{"formula": "V3Mn2", "sg": "P4/mmm", "xc": "r2SCAN", "NN V–Mn separation [angstrom]": 2.55, "closest V–V contact distance [angstrom]": 2.58}